compound, space group, case, theory, E_strain [meV per atom], tension-positive uniaxial stress [GPa]
Li2PdO2, "Immm, #71", -1.5% uniaxial strain along [010], MACE-MPA-0 (machine-learned potential), 0.890, -1.761
galena (PbS), Fm-3m, +2.4% uniaxial strain along [001], PBE+SOC, 5.282, 2.527